Simulation summary

Formula	Space group	System	observed	Theory	Remark	Result
rhombohedral BiP₃S₂Te₄	R3m, No. 160	-	-	r²SCAN+D3(BJ)	-	volumetric mass density 5.881 g/cm³; mean nearest-neighbor separation 2.708 Å; a-axis length 3.896 Å; unit-cell parameter c 56.48 Å; average distance from the P site to the atoms in its nearest-neighbour shell 2.750 Å
monoclinic TiSeI	P2₁/c, No. 14	-	-	r²SCAN+rVV10	-	volumetric mass density 5.11 g/cm³; energy above the convex hull of competing phases 75 meV atom⁻¹; cohesion energy 4.13 eV/atom; density of states at the Fermi level 0.23 per eV per atom
orthorhombic PrNi₄Ru	Cmmm, No. 65	-	-	r2SCAN	-	volumetric mass density 8.94 g/cm³; energy above the convex hull of competing phases 41 meV atom⁻¹; density of states at the Fermi level 0.74 per eV per atom
MoCr2C	Cmcm	-	-	r2SCAN	-	volumetric mass density 8.41 g/cm³; energy above the convex hull of competing phases 161 meV atom⁻¹; cohesion energy 4.96 eV/atom; density of states at the Fermi level 0.67 per eV per atom
NiₓZn₁₋ₓTiO₃ (x = 0.375)	R-3, No. 148	randomly substituted solid solution	-	r²SCAN+U	-	volumetric mass density 5.14 g/cm³; (V − V_Vegard)/V_Vegard 0.0 %
orthorhombic HfNbSi	Ima2, No. 46	-	-	r2SCAN	-	volumetric mass density 9.577 g/cm³; mean nearest-neighbor separation 2.662 Å; a-axis length 5.156 Å; unit-cell edge length b 6.359 Å; unit-cell parameter c 6.335 Å; mean distance d_avg of the 4 nearest atoms from the Nb site 2.699 Å
monoclinic trititanium pentoxide (Ti₃O₅)	C2/m, No. 12	-	density = 4.24 g/cm³ (monoclinic, X-ray density)	r²SCAN+U	-	volumetric mass density 4.13 g/cm³; energy above the convex hull of competing phases 32 meV atom⁻¹
Hf₀.₄₂Ba₀.₃Ti₀.₂Al₀.₀₈Ox glass	-	-	-	r²SCAN+rVV10	a learned potential made the glass	gravimetric density 6.456 g/cm³; tensile modulus 85.2 GPa; average cation CN 6.19; bond length averaged over all bonds 2.310 Å; energy of formation -3.51 eV/atom
glassy Fe₀.₈B₀.₁₂Nb₀.₀₈	-	-	-	r2SCAN	a learned potential made the glass	specific mass 7.60 g/cm³
monoclinic Cu₅(NH₃)₄(CN)₆	P2₁/c, No. 14	-	-	r²SCAN+rVV10	-	volumetric mass density 2.62 g/cm³; energy above the convex hull of competing phases 170 meV atom⁻¹; cohesion energy 4.36 eV/atom
tetragonal CuMgNiF₆	P4₂nm, No. 102	-	-	r²SCAN+U	-	volumetric mass density 4.36 g/cm³
cubic Ta₄C₃	Pm-3m, No. 221	-	-	r2SCAN	-	volumetric mass density 14.56 g/cm³; energy above the convex hull of competing phases 180 meV atom⁻¹; cohesion energy 8.34 eV/atom; density of states at the Fermi level 0.51 per eV per atom
tetragonal Ti₅Te₄	I4/m, No. 87	-	-	r²SCAN+rVV10	-	volumetric mass density 6.17 g/cm³; energy above the convex hull of competing phases -73 meV atom⁻¹; cohesion energy 4.64 eV/atom; density of states at the Fermi level 0.49 per eV per atom
orthorhombic RuW₂C₂N	Amm2, No. 38	-	-	r2SCAN	-	volumetric mass density 13.81 g/cm³; mean nearest-neighbor separation 2.162 Å; a-axis length 2.813 Å; unit-cell edge length b 8.619 Å; unit-cell parameter c 5.027 Å; mean distance d_avg of the 6 nearest atoms from the Ru site 2.231 Å
YCo	Pm-3m	-	-	r2SCAN	-	volumetric mass density 6.30 g/cm³; energy above the convex hull of competing phases 26 meV atom⁻¹; cohesion energy 4.51 eV/atom; density of states at the Fermi level 0.42 per eV per atom
orthorhombic Ni₂Cu₂H₃	Cmmm, No. 65	-	-	r2SCAN	-	volumetric mass density 8.13 g/cm³; energy above the convex hull of competing phases 53 meV atom⁻¹; density of states at the Fermi level 0.25 per eV per atom
monoclinic AuNb₂Se₆	C2/m, No. 12	-	-	r²SCAN+rVV10	-	volumetric mass density 6.98 g/cm³; energy above the convex hull of competing phases 20 meV atom⁻¹; cohesion energy 4.42 eV/atom; density of states at the Fermi level 0.34 per eV per atom
tetragonal Mn₁₇Co₁₀SnSi₈	I4/mmm, No. 139	-	-	r2SCAN	-	volumetric mass density 7.47 g/cm³; energy above the convex hull of competing phases 60 meV atom⁻¹; cohesion energy 4.28 eV/atom; density of states at the Fermi level 0.32 per eV per atom
silicon aluminum oxynitride glass (Si₀.₅₉Al₀.₄₁O₀.₈₉₇N₀.₅₉₈)	-	-	-	a learned potential	-	specific mass 2.785 g/cm³; number density of atoms 83.091 atoms/nm³; average cation coordination 4.109
CaIrO3-type Ga2O3	Cmcm	-	Ga2O3 (alpha, R-3c): density = 6.44 g/cm³	r2SCAN	-	volumetric mass density 6.714 g/cm³; mean nearest-neighbor separation 1.956 Å; a-axis length 2.782 Å; unit-cell edge length b 9.266 Å; unit-cell parameter c 7.193 Å; average distance from the Ga site to the atoms in its nearest-neighbour shell 2.108 Å
rhombohedral IrNi₃Ag₄	R3m, No. 160	-	-	PBEsol	-	volumetric mass density 11.84 g/cm³; mean nearest-neighbor separation 2.600 Å; a-axis length 2.707 Å; unit-cell parameter c 53.00 Å; mean distance d_avg of the 12 nearest atoms from the Ir site 2.778 Å
PbCu3O4	Pm-3n	-	-	r²SCAN+U	-	volumetric mass density 8.23 g/cm³; energy above the convex hull of competing phases 186 meV atom⁻¹; density of states at the Fermi level 0.44 per eV per atom
Ag15CuCd8Ge8Se32	P-4	-	-	HSEsol	-	volumetric mass density 5.81 g/cm³; energy above the convex hull of competing phases -1 meV atom⁻¹
monoclinic Ba₈NiIn₂	C2/m, No. 12	-	-	r2SCAN	-	volumetric mass density 4.11 g/cm³
tetragonal V₈Ru	I4/mmm, No. 139	-	-	r2SCAN	-	volumetric mass density 7.12 g/cm³; energy above the convex hull of competing phases 3 meV atom⁻¹; cohesion energy 5.02 eV/atom; density of states at the Fermi level 1.28 per eV per atom
trigonal Zn₆SeTe₅	P3m1, No. 156	-	-	r2SCAN	-	volumetric mass density 5.560 g/cm³; mean nearest-neighbor separation 2.597 Å; a-axis length 4.265 Å; unit-cell parameter c 21.04 Å; mean distance d_avg of the 4 nearest atoms from the Zn site 2.618 Å
tetragonal BaRuO₄	I4₁/a, No. 88	-	-	r2SCAN	not the ground state	volumetric mass density 5.019 g/cm³; mean nearest-neighbor separation 1.938 Å; a-axis length 5.575 Å; unit-cell parameter c 12.88 Å; mean distance d_avg of the 8 nearest atoms from the Ba site 2.758 Å
cubic In₃GaO₆	Ia-3, No. 206	-	-	r2SCAN	-	volumetric mass density 6.90 g/cm³; energy above the convex hull of competing phases 37 meV atom⁻¹; cohesion energy 4.56 eV/atom
rhombohedral Mg₇S₃SeTe₃	R3m, No. 160	-	-	r2SCAN	-	volumetric mass density 3.124 g/cm³; mean nearest-neighbor separation 2.560 Å; a-axis length 4.265 Å; unit-cell parameter c 73.70 Å; mean distance d_avg of the 4 nearest atoms from the Mg site 2.625 Å
trigonal Co₂H	P-3m1, No. 164	-	-	r2SCAN	-	volumetric mass density 8.51 g/cm³; cohesion energy 3.87 eV/atom; density of states at the Fermi level 0.55 per eV per atom
Si₀.₅₈Al₀.₃₆B₀.₀₆Ox glass	-	-	-	r²SCAN+rVV10	a learned potential made the glass	gravimetric density 2.414 g/cm³; tensile modulus 79.202 GPa; average cation CN 4.041; bond length averaged over all bonds 1.670 Å; energy of formation -2.983 eV/atom
orthorhombic TmNiSi₂	Cmcm, No. 63	-	-	r2SCAN	-	volumetric mass density 7.54 g/cm³; energy above the convex hull of competing phases -27 meV atom⁻¹; density of states at the Fermi level 0.32 per eV per atom